Task: estimate the HSE06 result for ScPdNi₄ (space group F4̄3m).
Answer: volume of the unit cell 303.1 Å³ and number of formula units Z 4

Q: What does r²SCAN give for MgZn7O8 (space group P3m1)?
A: The volume of the unit cell (16 atoms) is 188.9 Å³.

Q: What does SevenNet-l3i5 (machine-learned potential) give for InGa₄N₅ (space group Imm2)?
A: The volume of the unit cell is 251.0 Å³ and the number of atoms in the cell is 20.

Task: estimate the LDA result for platinum(II) sulfide (space group Fm3̄m).
Answer: volume of the unit cell 121.7 Å³ and number of atoms in the cell 8

Q: What does PBE0 give for ThS (space group Fm-3m)?
A: The volume of the unit cell (Z = 4) is 184.1 Å³.

Task: estimate the HSE06 result for Ti6AgTe2 (space group P-62m).
Answer: volume of the unit cell (Z = 1) 163.0 Å³ and volume per atom 18.11 Å³

Q: What does r²SCAN+rVV10 give for Sr₁₁AlSb₉ (space group Iba2)?
A: The volume of the unit cell (84 atoms) is 2842 Å³.

Task: estimate the AM05 result for Ca₂STe (space group R3m).
Answer: volume of the unit cell (hexagonal axes) 325.5 Å³ and number of formula units Z 3